high-temperature hexagonal barium aluminum oxide / r2SCAN+rVV10 / volume of the unit cell (Z = 2) 206.4 Å³